Computed values

formula; symmetry; case; theory; remark; result
Rb2KVH6; Fm-3m; -; r2SCAN; -; mean atomic volume 17 Å^3/atom
LaMgB3O7; Cmme; -; HSE06; -; calculated E_gap 6.1 eV
ordered LiIn0.5Al0.5Se2; I-42m; Ti_{In}, 1 out of 4; r2SCAN; -; "net spin magnetic moment per cell 1 μB; maximum local spin moment 0.882 μB"
C9H16N3O5P; P-1; -; r²SCAN+rVV10; -; energy separation between the two highest valence bands 0.00 eV
LaTaB4; P6/mmm; -; r2SCAN; -; "N(EF) including spin-orbit coupling 0.15 per eV per atom; spin-orbit-corrected cohesive energy E_coh 6.65 eV per atom"
monolayer ZrS3 on Td-MoTe2; -; -; r²SCAN+rVV10 with HSE06 band edges; this method failed a lab check: a barrier's change between two contacts, against spectra; "electron barrier height 0.255 eV; hole barrier height 1.769 eV"
Fe3Ir; P4/mmm; +3.6% biaxial strain in the (001) plane; HSE06; -; "electronic DOS in a window of about ±0.2 eV centered on the Fermi energy 0.235 states/eV per atom; spin polarization near the Fermi level -13.92 %; maximum local spin moment 3.244 μB"
CuGaI4; I-4; electrons as charge carriers; HSE06 with spin–orbit coupling; -; "thermopower S with 1e+18 carriers/cm³ at 300 K -496 uV/K; thermopower S with 1e+19 carriers/cm³ at 300 K -305 uV/K; thermopower S with 1e+20 carriers/cm³ at 300 K -158 uV/K; thermopower S with 1e+21 carriers/cm³ at 300 K -62 uV/K"
ordered MgSn0.5Si0.5P2; I-4; Sn 3d5/2; HSE06; -; binding energy below the valence band edge 482.22 eV
Zn2GaO2N; Cmc21; C on N's site; r²SCAN with HSE06 band edges; -; "zero-phonon line energy E_ZPL for capture of a hole by the defect with charge -1 1.84 eV; Franck–Condon shift for hole capture at charge -1 0.57 eV; mean energy of the phonons coupled to hole capture by a centre of charge -1 52 meV; lower bound on the HR factor for hole capture at charge -1 10.8; classical NMP hole-capture barrier (initial charge state -1) 0.72 eV; emission maximum assuming radiative hole capture by a center of charge -1 1.28 eV"
SrCuSbS3; P2_1/m; -; r2SCAN; -; "electron density-of-states effective mass 1.1 m0; NC (300 K) 3e+19 per cm³; E_CB2 − E_CB1 0.36 eV; hole effective mass mh* 1.6 m0; hole density-of-states effective mass 5.2 m0; VB effective density of states at 300 K 3e+20 per cm³"
ordered Mg0.75Zn0.25S; P-43m; -; r2SCAN; -; enthalpy of formation -1.5 eV per atom